Simulation summary

* Ta$_2$CS (Amm2): PET-OMat-S (machine-learned potential) volume of the unit cell (Z = 6) 348.9 Å³